{"compound": "BiCuSrTe", "space_group": "P4/nmm, #129", "method": "PBE", "formation enthalpy [eV atom⁻¹]": -0.64}
{"compound": "CaF3Li", "space_group": "R-3c, #167", "method": "PBE", "formation enthalpy [eV atom⁻¹]": -3.48}
{"compound": "NaLi2PtH3", "space_group": "P4/mmm", "method": "r2SCAN", "formation enthalpy [eV atom⁻¹]": -0.46}
{"compound": "SnTe3Tl4", "space_group": "R-3m, #166", "method": "r²SCAN+rVV10", "formation enthalpy [eV atom⁻¹]": -0.29}
{"compound": "CaIn4Mg3", "space_group": "P4/mmm, #123", "method": "PBEsol", "formation enthalpy [eV atom⁻¹]": -0.23}
{"compound": "InMn2Ni4Sn", "space_group": "P4mm, #99", "method": "r2SCAN", "formation enthalpy [eV atom⁻¹]": -0.14}
{"compound": "NbPdZn2", "space_group": "Fm-3m, #225", "method": "r2SCAN", "formation enthalpy [eV atom⁻¹]": -0.14}
{"compound": "K2Fe3O2F7", "space_group": "C2", "method": "r²SCAN+U", "formation enthalpy [eV atom⁻¹]": -2.52}
{"compound": "C15 HfZn2", "space_group": "Fd-3m, #227", "method": "PET-MAD-S 1.6 (machine-learned potential)", "formation enthalpy [eV atom⁻¹]": -0.27}
{"compound": "CeNbO4 (cerium orthoniobate)", "space_group": "I41/a, #88", "method": "PBE", "formation enthalpy [eV atom⁻¹]": -3.07}
{"compound": "guyanaite (chromium(III) oxyhydroxide)", "space_group": "Pmn21, #31", "method": "HSE06", "formation enthalpy [eV atom⁻¹]": -1.88, "experiment": "CrO(OH) (phase not stated): formation enthalpy = -1.94 eV/atom (298 K)"}
{"compound": "B2CHfNb2", "space_group": "Cmmm, #65", "method": "r2SCAN", "formation enthalpy [eV atom⁻¹]": -0.85}
{"compound": "hexagonal niobium disilicide", "method": "PBE", "formation enthalpy [eV atom⁻¹]": -0.56, "experiment": "formation enthalpy = -138.1 kJ/mol (hexagonal, 298 K)"}
{"compound": "CuAg5Al2", "space_group": "P4/mmm", "method": "r²SCAN+rVV10", "formation enthalpy [eV atom⁻¹]": -0.06}
{"compound": "Fe8V4Y", "space_group": "I4/mmm, #139", "method": "PBE", "formation enthalpy [eV atom⁻¹]": -0.13}
{"compound": "CsSrCl3", "space_group": "Cmcm", "method": "r²SCAN+rVV10", "formation enthalpy [eV atom⁻¹]": -2.69}
{"compound": "Br6PtSe2", "space_group": "P-1, #2", "method": "rev-vdW-DF2", "formation enthalpy [eV atom⁻¹]": -0.17}
{"compound": "CrSiZr", "space_group": "Pnma, #62", "method": "r2SCAN", "formation enthalpy [eV atom⁻¹]": -0.63}
{"compound": "zinc orthosilicate-II", "method": "r2SCAN", "formation enthalpy [eV atom⁻¹]": -2.25, "experiment": "Zn2SiO4 (R-3): formation enthalpy = -1636.7 kJ/mol (298 K)"}
{"compound": "Al3B2Y", "space_group": "P6/mmm, #191", "method": "PBEsol", "formation enthalpy [eV atom⁻¹]": -0.08}
{"compound": "arsenopyrite-type RuSbTe", "method": "r²SCAN+rVV10", "formation enthalpy [eV atom⁻¹]": -0.37}
{"compound": "Ca2Ir", "space_group": "Cmce, #64", "method": "r2SCAN", "formation enthalpy [eV atom⁻¹]": -0.29}
{"compound": "F8Fe2Mn3O2", "space_group": "P-421m, #113", "method": "r²SCAN+U", "formation enthalpy [eV atom⁻¹]": -2.59}
{"compound": "F3SbSr2Te2", "space_group": "P4/nmm, #129", "method": "rev-vdW-DF2", "formation enthalpy [eV atom⁻¹]": -2.52}